| formula | symmetry | case | functional | remark | formation energy with the Fermi level at midgap [eV] |
|---|---|---|---|---|---|
| MgCdTe2 | R3m | antisite cadmium on the tellurium sublattice, site 3a at 0 0 0.88, in the growth that favours it most | r²SCAN+rVV10 with HSE06 band edges | - | 2.27 |
| zinc-blende GeSi | F-43m | Na on Si's site, in the growth that favours it most | r²SCAN with HSE06 band edges | - | 3.40 |
| diamond cubic Si | Fd-3m | interstitial F, in the growth that favours it most | r²SCAN with HSE06 band edges | - | 2.20 |
| HfS2 | R-3m | hafnium-site niobium, in the growth that favours it most | r²SCAN+rVV10 with HSE06 band edges | - | 0.70 |
| Na2PdP2O7 | C2/c | interstitial hydrogen atom, in the growth that favours it most | r²SCAN with HSE06 band edges | - | 1.41 |
| ScSbTe3 | Pnma | interstitial H, in the growth that favours it most | r²SCAN+rVV10 with HSE06 band edges | - | 1.66 |
| UO2Cl2 | Pnma | O vacancy, site 4c at 0.3 0.25 0.94, in equilibrium with the phases into which the crystal would decompose | r²SCAN with HSE06 band edges | further charges may be stable | 1.08 |
| AgAsTeO6 | P-31c | vacant silver site, in equilibrium with the phases into which the crystal would decompose | r²SCAN with HSE06 band edges | further charges may be stable | 1.07 |
| melilite-type Ba2ZnGe2O7 | - | oxygen-site nitrogen, site 2c at 0 0.5 0.84, in the growth that favours it most | r²SCAN with HSE06 band edges | - | 2.49 |
| AgCdInSe3 | Cm | vacant indium site, in the growth that favours it most | r²SCAN+rVV10 with HSE06 band edges | further charges may be stable | 2.16 |
| Ag2BeSnS4 | I-4 | sulfur-site fluorine, in the growth that favours it most | r²SCAN with HSE06 band edges | - | 1.82 |
| stannite Cu2ZnSiS4 | I-42m | antisite zinc on the silicon sublattice, in the growth that favours it most | r²SCAN with HSE06 band edges | further charges may be stable | 0.77 |
| type-II clathrate Ge | Fd-3m | substitutional indium, site 96g at 0.07 0.07 0.37, in the growth that favours it most | r²SCAN with HSE06 band edges | - | 1.09 |
| Ba2MgSi2O7 | C2/c | barium-site potassium, in the growth that favours it most | r²SCAN with HSE06 band edges | further charges may be stable | -0.24 |
| SrZrF6 | Cmme | strontium-site thulium, in the growth that favours it most | r²SCAN with HSE06 band edges | further charges may be stable | -1.33 |
| Na14Cd2O9 | P-3 | Cl on O's site, site 1a at 0 0 0, in the growth that favours it most | r²SCAN with HSE06 band edges | - | -0.26 |
| La6MoO12 | R-3 | lanthanum self-interstitial, in the growth that favours it most | r²SCAN with HSE06 band edges | further charges may be stable | 0.95 |
| KH4F5 | I41/a | potassium self-interstitial, in the growth that favours it most | r²SCAN with HSE06 band edges | further charges may be stable | 1.07 |
| herzenbergite (SnS) | - | interstitial hydrogen atom, in the growth that favours it most | r²SCAN+rVV10 with HSE06 band edges | - | 1.50 |
| SrV2O6 | C2/m | vacant oxygen site, site 4i at 0.02 0 0.68, in the growth that favours it most | r²SCAN with HSE06 band edges | further charges may be stable; The perfect crystal gains by a distortion that a defect or a carrier set off in another calculation, so it is probably unstable at 0 K, and these numbers are for the undistorted form | 0.21 |
| Tl3Cu3Ta2S8 | C2 | Tl on Cu's site, site 4c at 0.13 0.25 0.68, in the growth that favours it most | r²SCAN+rVV10 with HSE06 band edges | further charges may be stable | 1.31 |
| Mg2(BO3)F | Pnma | vacant magnesium site, site 4c at 0.13 0.25 0.57, in the growth that favours it most | r²SCAN with HSE06 band edges | further charges may be stable | 0.26 |
| Ag2HgSnTe2S2 | C2 | sulfur-site nitrogen, in the growth that favours it most | r²SCAN+rVV10 with HSE06 band edges | - | 3.37 |
| Sr3Te2S | I4/mmm | vacant strontium site, site 2a at 0 0 0, in the growth that favours it most | r²SCAN+rVV10 with HSE06 band edges | - | 0.71 |